Calculated properties

When Be1 N4 Si2 Zn1 (Pc, #7) is calculated with r2SCAN, the net moment is 0.00 μB/formula unit.